Simulation summary

When interstitial H in BaTe2 (I4/mcm) (in the growth that favours it most) is calculated with r²SCAN+rVV10 with HSE06 band edges (remark: further charges may be stable), the E$_{form}$ at the VBM (q = +1) is 1.78 eV, the E$_{form}$ at the VBM (q = 0) is 2.10 eV and the E$_{form}$ at the VBM (q = -1) is 2.35 eV.
When electrons in Bi2P4O13 (C2/c) is calculated with HSE06 + SOC, the peak thermoelectric power factor per relaxation time at 300 K is 10 ×10¹⁰ W/(m K² s), the peak thermoelectric power factor per relaxation time at 600 K is 12 ×10¹⁰ W/(m K² s) and the peak thermoelectric power factor per relaxation time at 900 K is 14 ×10¹⁰ W/(m K² s).
When BiSnNb$_{2}$S$_{4}$ (P3m1, No. 156) is calculated with r²SCAN+rVV10, the density ρ is 6.21 g/cm3, the energy above the lowest-energy combination of other phases is 94 meV/atom, the cohesive energy is 4.89 eV per atom and the DOS at E$_{F}$ is 0.54 per eV per atom.
We ran r²SCAN+rVV10 on Ca6PdBi2 (P-62m) and found that its density ρ is 4.59 g/cm3.